DFT results

| formula | symmetry | method | total DOS at the Fermi energy calculated with SOC [per eV per atom] | cohesive energy with SOC [eV atom⁻¹] |
|---|---|---|---|---|
| Hf8Al | I4/mmm | r²SCAN | 0.85 | 5.82 |